Calculated properties

Compound	Space group	Theory	Result
Sn4AsTe3	P4/mmm, No. 123	r2SCAN+rVV10	N(E_F) with SOC 0.39 per eV per atom
Li2PbSiSe4	Cm, No. 8	r2SCAN shifted to the HSE06 gap with spin–orbit coupling	theoretical absorption onset relative to the band gap 0.06 eV; photon energy at which the direct absorption coefficient reaches 10 μm⁻¹ 2.31 eV; α at 589 nm (direct transitions only) 6.1 per μm; ideal solar cell efficiency for a 0.5 μm thick absorber with direct absorption only 26.0 %
FeRhAu2	P4mm, No. 99	r²SCAN	cell volume per atom 16 A^3/atom
La4RhPtAu2	P2/m, No. 10	r²SCAN	CIE 1976 lightness 82; a* 9; CIE 1976 b* coordinate 24; C*_ab 25